formula, symmetry, functional, remark, total spin moment [μB per formula unit]
In4O7Rb2, P-31m, r2SCAN meta-GGA, -, 0.00
spinel Fe2O4Zn, Fd-3m, LAK, in its own antiferromagnetic order, 0.00
Mo3N, P6322, r2SCAN meta-GGA, -, 0.00
SrPbSe2, R-3m, r²SCAN+rVV10, -, 0.00
MnTi2O5, Pbam, r2SCAN meta-GGA, -, 0.00
Sr2As2Te, I4/mmm, GGA-PBE, -, 0.00
La3Ru7, Pnma, r2SCAN meta-GGA, -, 0.00
Br2I2InK, Cc, r²SCAN+rVV10, -, 0.00